{"compound": "orthorhombic AuReO4", "space_group": "Cmcm, #63", "method": "GGA-PBE", "magnetic moment [μB/formula unit]": 0.00}
{"compound": "rhombohedral K2Cd3Tl", "space_group": "R-3m, #166", "method": "r²SCAN", "magnetic moment [μB/formula unit]": 0.00}
{"compound": "PbFeC2O6", "space_group": "R-3m", "method": "HSE", "remark": "another spin order may be lower", "magnetic moment [μB/formula unit]": 4.0}
{"compound": "tetragonal SmPt2Zn2", "space_group": "P4/mmm, #123", "method": "r²SCAN", "remark": "another spin order may be lower", "magnetic moment [μB/formula unit]": 5.78}
{"compound": "hexagonal Sr3B2V3O12", "space_group": "P-62m, #189", "method": "PBE+U", "remark": "another spin order may be lower", "magnetic moment [μB/formula unit]": 3.0}
{"compound": "Tm2AlSi2", "space_group": "Immm", "method": "r²SCAN", "remark": "4f moments left out", "magnetic moment [μB/formula unit]": 0.00}
{"compound": "LaEuV2O8", "space_group": "I-4m2", "method": "HSE", "remark": "another spin order may be lower", "magnetic moment [μB/formula unit]": 6.0}
{"compound": "Ti3PbO", "space_group": "Pm-3m", "method": "TM", "remark": "another spin order may be lower", "magnetic moment [μB/formula unit]": 2.52}
{"compound": "cubic MnFe", "space_group": "Pm-3m, #221", "method": "BLYP", "remark": "other calculations of this phase find no net moment", "magnetic moment [μB/formula unit]": 3.28}
{"compound": "Cs2Ni2Si2O7", "space_group": "P-31m", "method": "r²SCAN", "magnetic moment [μB/formula unit]": 0.00}
{"compound": "cubic NaIn", "space_group": "Fd-3m, #227", "method": "GGA-PBE", "magnetic moment [μB/formula unit]": 0.00}
{"compound": "hexagonal CeSF", "space_group": "P63/mmc, #194", "method": "HSE12", "remark": "another spin order may be lower", "magnetic moment [μB/formula unit]": 1.00}
{"compound": "Tl3VO4", "space_group": "Imm2", "method": "r2SCAN+rVV10", "magnetic moment [μB/formula unit]": 0.00}
{"compound": "cubic Cu6FeGeS8", "space_group": "F-43m, #216", "method": "GGA-PBE", "magnetic moment [μB/formula unit]": 2.50}
{"compound": "trigonal RbLaAu2Hg2", "space_group": "P-3m1, #164", "method": "r²SCAN", "magnetic moment [μB/formula unit]": 0.00}
{"compound": "cubic LiMn3C", "space_group": "Pm-3m, #221", "method": "r²SCAN", "magnetic moment [μB/formula unit]": 0.00}
{"compound": "trigonal Sn2Sb2Te5", "space_group": "P-3m1, #164", "method": "r2SCAN+rVV10", "magnetic moment [μB/formula unit]": 0.00}
{"compound": "monoclinic CdAl2Se4", "space_group": "Pc, #7", "method": "HSEsol", "magnetic moment [μB/formula unit]": 0.00}
{"compound": "orthorhombic Co4Ni3Cu5", "space_group": "Pmm2, #25", "method": "DFT-LDA", "remark": "another spin order may be lower", "magnetic moment [μB/formula unit]": 7.94}
{"compound": "monoclinic Sr8CuIn14SbSe16S16", "space_group": "Pm, #6", "method": "HSEsol", "magnetic moment [μB/formula unit]": 0.00}
{"compound": "monoclinic AgVF7", "space_group": "C2/c, #15", "method": "r²SCAN", "magnetic moment [μB/formula unit]": 0.00}
{"compound": "monoclinic C6H4N2S4", "space_group": "P21/c, #14", "method": "r2SCAN+rVV10", "magnetic moment [μB/formula unit]": 0.00}
{"compound": "Hf3ZrBN3", "space_group": "Pm-3m", "method": "r²SCAN", "magnetic moment [μB/formula unit]": 0.00}
{"compound": "orthorhombic Sr2RhO4", "space_group": "Cmce, #64", "method": "r²SCAN", "magnetic moment [μB/formula unit]": 1.00}